## Mg4TeSe3 in R-3m
r²SCANh results
total magnetic moment: 0.00 μB per formula unit

## Al4C2MnRe3Y2 in #69
AM05 results
remark: another spin order may be lower
magnetic moment: 1.37 μB/formula unit